r2SCAN+rVV10 run on monoclinic Tl₃Ce₂NpSe₆ [C2/m, #12] finished: heat of formation = -1.51 eV/atom
DFT (r2SCAN) run on cubic ordered Cd₀.₂₅Zn₀.₇₅O [P-43m, #215] finished: heat of formation = -1.49 eV/atom
r2SCAN+rVV10 run on InCrNbO7 [P-3] finished: heat of formation = -2.15 eV/atom
DFT (r2SCAN) run on LiMnNpO6 [P42nm] finished: heat of formation = -2.32 eV/atom
DFT (r2SCAN) run on tetragonal Mg₄Rh₃ [I4/mmm, #139] finished: heat of formation = -0.45 eV/atom
r2SCAN+rVV10 run on Cs2CdGeCl6 [Fm-3m] finished: heat of formation = -1.72 eV/atom
TM run on orthorhombic In₄PBiSb₂ [Amm2, #38] finished: heat of formation = 0.03 eV/atom
DFT (r2SCAN) run on monoclinic ordered Mg₀.₅Zn₀.₅SO₄ [P2₁/c, #14] finished: heat of formation = -1.84 eV/atom